Zn4Rh4Ba3 (space group I-43m) by r²SCAN => permittivity at 633 nm (ε1) -3.4, permittivity at 633 nm (ε2) 17
PtRh2Ni (space group P4mm) by r²SCAN => largest spin moment within a sphere 0.85 μB
ScCuSe2 (space group R3m) by r²SCAN => volume 21 Å³/atom
ordered Ba0.5Sr0.5PdAl2 (space group Amm2) by r²SCAN => interband ε2 (0.5 eV) 53, interband ε2 (0.75 eV) 51, interband ε2 (1 eV) 31, interband ε2 (1.25 eV) 18, interband ε2 (1.5 eV) 14, interband ε2 (2 eV) 8.2
Co2O3 (space group R-3c) by r²SCAN+U => elastic constant (C11) 486 GPa, elastic constant (C12) 166 GPa, elastic constant (C13) 186 GPa, elastic constant (C33) 434 GPa, elastic constant (C44) 217 GPa, elastic constant (C14) -23.1 GPa
ZnCd2Te3 (space group P1), neutral Cu interstitial (Cu_i), supercell size: 36 atoms, reference: pure elements by PBEsol => formation energy 2.0 eV
C2H8CdCl2N4S2 (space group Pmn2_1) by r²SCAN+rVV10 => mean electron effective mass 1.10 m_e
AuRhZr6 (space group Pm-3) by r²SCAN => interband ε2 (3 eV) 10, interband ε2 (5 eV) 7.6